Hg2S (P3121) was studied in HSE06+D3, where its cell volume (9 atoms) equals 219.9 Å³ and its volume per atom equals 24.43 Å³.
Within r2SCAN+U+rVV10, Co12[BO(OH)2](OH)23 (P1, no. 1) is found to have a cell volume of 633.0 Å³, a number of atoms in the cell of 64 and a volume per atom of 9.890 Å³.
RbBiO3 (Pm-3m, no. 221) was studied in revPBE, where its cell volume equals 82.78 Å³ and its number of formula units Z equals 1.
Within r²SCAN, AcPaPt2P2 (P-3m1) is found to have a cell volume of 126.1 Å³ and a number of formula units Z of 1.
PbSe (Pm-3m) was studied in SCAN+rVV10, where its cell volume equals 52.30 Å³ and its number of atoms in the cell equals 2.
RuRhAu2 (F222, no. 22) was studied in PBEsol, where its cell volume equals 241.7 Å³, its number of formula units Z equals 4 and its volume per atom equals 15.11 Å³.
Within PBEsol, In3GaAlP5 (R3m, no. 160) is found to have a cell volume (hexagonal axes, 30 atoms) of 698.6 Å³.
Within r2SCAN+SOC, Nb7Cu (P4/mmm, no. 123) is found to have a cell volume (8 atoms) of 138.8 Å³.
Rb2AgF5 (P4/mmm, no. 123) was studied in HSE06, where its cell volume equals 166.2 Å³ and its number of atoms in the cell equals 8.
Within PBE, CaBeCoGe2 (P4/nmm, no. 129) is found to have a cell volume (Z = 2) of 160.6 Å³.
Within LDA, Ag2CdPbO4 (I-42m, no. 121) is found to have a cell volume of 260.5 Å³ and a number of atoms in the cell of 16.
In3PAsSb (P3m1, no. 156) was studied in MACE-MPA-0 (machine-learned potential), where its cell volume equals 367.7 Å³ and its number of atoms in the cell equals 12.
Within r2SCAN-L, LaPtSiN (P4/nmm, no. 129) is found to have a cell volume (Z = 2) of 134.9 Å³.
Within PBE, BaSrTiZrO6 (Pmmm) is found to have a cell volume of 138.7 Å³ and a number of formula units Z of 1.
Within PBE, InGaNSb (P222_1, no. 17) is found to have a cell volume of 179.7 Å³ and a number of atoms in the cell of 8.
Within r²SCAN, Na3AuO (Pm-3m, no. 221) is found to have a cell volume (Z = 1) of 93.22 Å³.
Within PET-MAD-S 1.6 (machine-learned potential), PdCu3InBi (P-6m2) is found to have a cell volume (6 atoms) of 102.3 Å³ and a volume per atom of 17.04 Å³.
A15 Ta3Au was studied in HSEsol, where its cell volume (8 atoms) equals 138.6 Å³.
CsK2LaI6 (R3, no. 146) was studied in HSE06, where its cell volume (hexagonal axes, Z = 3) equals 1633 Å³.
TiTaAl6 (C2/m, no. 12) was studied in PBEsol, where its cell volume equals 249.3 Å³ and its number of atoms in the cell equals 16.
Within GFN1-xTB (tight binding), B2PAs (I-42d, no. 122) is found to have a cell volume of 200.1 Å³, a number of formula units Z of 4 and a volume per atom of 12.51 Å³.
Zn2Sn3O8 (C2/m, no. 12) was studied in MACE-MPA-0 (machine-learned potential), where its cell volume (26 atoms) equals 335.7 Å³ and its volume per atom equals 12.91 Å³.
Within rVV10, C8O4Se2 (Pnnm, no. 58) is found to have a cell volume (Z = 2) of 412.7 Å³ and a volume per atom of 14.74 Å³.
PdTeCl (Pnma, no. 62) was studied in HSEsol, where its cell volume equals 575.5 Å³ and its number of formula units Z equals 8.